Calculated properties

| formula | symmetry | theory | hyperbolic bandwidth [eV] | mean imaginary dielectric constant ε₂ due to interband transitions at wavelengths of 800 to 2500 nm |
|---|---|---|---|---|
| Pt2NbTi5 | P-4m2 | r2SCAN | 0.00 | 54 |
| Pd7SbTe2 | I4/mmm | r2SCAN | 0.00 | 35 |
| MgRhSn | P-62m | r2SCAN | 0.00 | 35 |
| Zr8C3N4 | C2/m | r2SCAN | 0.00 | 34 |
| Sn4Au3As | Cmmm | r2SCAN | 0.00 | 87 |
| Al4NiFe3 | P4/mmm | r2SCAN | 0.00 | 46 |
| ordered Zr0.5Ti1.5Cu | P4mm | r2SCAN | 0.00 | 44 |
| Ag6Mg5Sc | Immm | r2SCAN | 0.00 | 50 |
| AuZr2Mg | P4mm | r2SCAN | 0.00 | 38 |
| Cu2Li3Ge2 | R-3m | r2SCAN | 0.00 | 29 |
| CuIr3La2Si4 | P-4m2 | r2SCAN | 0.00 | 45 |
| Zr2MnIr | P4/mmm | r2SCAN | 0.00 | 32 |